Simulation summary

At the r²SCAN, for the best-conducting or the mean polarisation level, Ca₂CdIn (Fm3̄m) shows an energy of the lowest plasmon for the best-conducting or the mean polarisation of 10.19 eV.
According to PBEsol, for the best-conducting or the mean polarisation, ScRu₃C (Pm3̄m) (wavelength: 450, thickness: 10) has an energy of the lowest plasmon for the best-conducting or the mean polarisation of 11.76 eV.
At the PBEsol, for the best-conducting or the mean polarisation level, BaTaO₃ (Pm3̄m) (wavelength: 633, thickness: 200) shows an energy of the lowest plasmon for the best-conducting or the mean polarisation of 1.94 eV.
According to r²SCAN, for the best-conducting or the mean polarisation, CaOsB (P4/nmm) (wavelength: 1000, thickness: 10) (remark: above a zero of ε1 at 1.93 eV that is too damped to count) has an energy of the lowest plasmon for the best-conducting or the mean polarisation of 11.91 eV.
At the r²SCAN+rVV10, for the best-conducting or the mean polarisation level, Cu₄Te₃Se (Pmm2) shows an energy of the lowest plasmon for the best-conducting or the mean polarisation of 2.47 eV.
At the r²SCAN, for the best-conducting or the mean polarisation level, RhSn4 (P3121) (remark: above a zero of ε1 at 0.31 eV that is too damped to count) shows an energy of the lowest plasmon for the best-conducting or the mean polarisation of 14.29 eV.
At the PBEsol, for the best-conducting or the mean polarisation level, BaPt₂Bi₂ (I4/mmm) (wavelength: 633, thickness: 10) (remark: above a zero of ε1 at 0.97 eV that is too damped to count) shows an energy of the lowest plasmon for the best-conducting or the mean polarisation of 10.69 eV.
According to r²SCAN, for the best-conducting or the mean polarisation, RaAg2 (P6/mmm) (wavelength: 633, thickness: 10) has an energy of the lowest plasmon for the best-conducting or the mean polarisation of 7.43 eV.